First-principles data

Task: estimate the SCAN result for InGaAl₂Se₆ (Cm) (remark: doubtful: it includes the strain energy of another functional's geometry).
Answer: mixing enthalpy with respect to Cmc21 InAlSe₃ and Cmc21 GaAlSe₃ 4.950 meV atom⁻¹